Calculated properties

| crystal | symmetry | method | result |
|---|---|---|---|
| Ba6AuN | P-31m, trigonal | r2SCAN+rVV10 | ⟨V_Bader⟩(Ba) 53.7 Å³; ⟨V_Bader⟩(Au) 56.7 Å³; ⟨V_Bader⟩(N) 20.7 Å³ |
| C7H7ClO4 | P-1, triclinic | r2SCAN+rVV10 | conduction-band density-of-states effective mass 7.5 m0; effective density of states at the conduction band edge at 300 K 5.2e+20 cm⁻³; CB1–CB2 separation 0.14 eV; hole effective mass mh* 5.2 m0; hole DOS mass mdh 6.2 m0; effective density of states in the valence band at 300 K 3.9e+20 cm⁻³ |